Computed values

[EV93] BaMgPt2Zn (space group I-4m2): electronic DOS in a window of about ±0.4 eV centered on the Fermi energy = 0.356 states/eV per atom
[DFT (r2SCAN)] Ag2Au2Ge (space group C2/m): formation energy from the elements = 0.07 eV per atom
[DFT (r2SCAN)] In2Si (space group P-3): formation energy from the elements = 0.04 eV per atom
[the study of doping limits (r²SCAN, against HSE06's band edges)] Rh2Th2O7 (space group Fd-3m): Fermi-level limit for hole doping, measured upward from the top of the valence band = -0.15 eV, upper limit of the Fermi level under n-type doping, measured down from the CBM = 1.94 eV
[HSE06+SOC] Y3Mg2Sb3O14 (space group R-3m), holes: Seebeck coefficient (1e+18 cm⁻³ doping, 600 K) = 785 uV/K, Seebeck coefficient (1e+19 cm⁻³ doping, 600 K) = 587 uV/K, Seebeck coefficient (1e+20 cm⁻³ doping, 600 K) = 388 uV/K, Seebeck coefficient (1e+21 cm⁻³ doping, 600 K) = 192 uV/K
[DFT (r2SCAN)] MnAuNi (space group I4mm) (remark: not the ground state; without LO-TO splitting): highest-frequency Γ mode without LO–TO splitting = 226 cm-1
[r²SCAN+rVV10] C13H13NO4 (space group P-1): principal EFG component Vzz at the N site = 2.30 ×10²¹ V/m², EFG asymmetry parameter η at the N site = 0.74, absolute value of the nuclear quadrupole coupling constant of nitrogen = 1.14 MHz, highest nuclear quadrupole resonance frequency of nitrogen = 1.06 MHz
[HSE06+SOC] Y2Ti2O5S2 (space group I4/mmm), electron transport: Seebeck coefficient (1e+18 cm⁻³ doping, 600 K) = -630 uV/K, Seebeck coefficient (1e+19 cm⁻³ doping, 600 K) = -431 uV/K, Seebeck coefficient (1e+20 cm⁻³ doping, 600 K) = -234 uV/K, Seebeck coefficient (1e+21 cm⁻³ doping, 600 K) = -59 uV/K
[DFT (r2SCAN)] V5GaSi2 (space group I4/mcm): volume per atom = 13.3 A^3/atom
[DFT (r2SCAN)] Ti8NiPd3 (space group P4/mmm): average atomic basin volume of nickel from Bader analysis = 18.2 Å3, average atomic basin volume of palladium from Bader analysis = 21.3 Å3
[DFT (r2SCAN)] BiTiGeO6 (space group P-31c): plasma frequency ωp = 2.24 eV, RMS Fermi velocity = 2.87 ×10⁵ m/s, bulk resistivity × electron mean free path = 30.9 ×10⁻¹⁶ Ω m², minimum plasma frequency = 1.90 eV, maximum plasma frequency = 2.79 eV, resistivity–mean free path product along the best axis = 21.6 ×10⁻¹⁶ Ω m²
[r²SCAN+U] Mn2P2O7 (space group P21/c): m*h,b = 2.6 m_e, mh* (∥ c) = 6.9 m_e
[r²SCAN+rVV10] Pb5Ti6SnO18 (space group Pmm2): ρ_calc = 7.48 g/cm³, energy relative to competing phases = 17 meV atom⁻¹, cohesive energy = 5.92 eV per atom
[QSGW] SiSe (space group Pnma): minimum direct band gap (QSGW) = 1.08 eV
[r²SCAN with HSE06 band edges] Ba2TiSnO6 (space group Fm-3m), Fe on Sn's site, in the growth that favours it most (remark: further charges may be stable): ΔEf(q = -2) with the Fermi energy at the VBM = 5.27 eV
[DFT (r2SCAN)] Nb2MoB6 (space group P6/mmm): 400–700 nm absorption cross section per volume of a sphere in water in the small-particle limit = 16 μm²/μm³, 700–1350 nm absorption cross section per volume of a sphere in water in the small-particle limit = 3.0 μm²/μm³
[DFT (PBEsol)] Pt3O8 (space group R-3): electronic DOS in a window of about ±0.4 eV centered on the Fermi energy = 0.633 states/eV per atom, VRH shear modulus G = 92.64 GPa, E_Hill = 227.6 GPa, C11 = 241.6 GPa, C12 = 76.68 GPa, C13 = 83.83 GPa
[DFT (r2SCAN)] Fe3Pd13 (space group Amm2): mean net atomic charge of Fe from Bader analysis = 0.84 e, mean net atomic charge of Pd from Bader analysis = -0.19 e
[DFT (r2SCAN)] Sc5Ni2Bi (space group I4/mcm) (remark: the magnetic order is undecided): maximum local magnetic moment = 0.18 μ_B, magnetic polarization J = 0.08 T, magnitude of the spin polarization at the Fermi level = 27 %, min(E_non-FM) − EFM = 0.0 meV per magnetic atom
[DFT (r2SCAN)] Ba3Co2Sn7 (space group Cmmm): number of 5p electrons per barium atom in filled states = 6.0, centroid of the occupied Ba 5p PDOS (EF = 0) = -13.42 eV, number of 3d electrons per cobalt atom in filled states = 7.9, centroid of the occupied Co 3d PDOS (EF = 0) = -1.95 eV, number of 5s electrons per tin atom in filled states = 1.6, centroid of the occupied Sn 5s PDOS (EF = 0) = -7.04 eV
[DFT (r2SCAN)] Ba2ZnGe2OS6 (space group P-421m): thermal pressure coefficient along the a axis at 300 K = 1.4 MPa/K, thermal pressure coefficient along the b axis at 300 K = 1.4 MPa/K, ∂Pc/∂T at constant strain at 300 K = 1.5 MPa/K
[hybrid DFT (HSE06)] rhombohedral FeF3 (space group R-3c), (11-20) surface, ending in 2 F over F, from the bulk band edges: surface electron affinity (EA) = 6.69 eV
[r²SCAN+rVV10] Mn3Ge (space group Fm-3m): magnetic moment = 2.52 μB per atom; vs expt.: Mn3Ge (D0_22, I4/mmm): saturation moment per atom = 0.23 μB (298 K, composition Mn3.4Ge)
[r²SCAN+U] CaNi4O8 (space group R-3m): E_hull = 24 meV atom⁻¹, ρ_calc = 4.32 g/cm³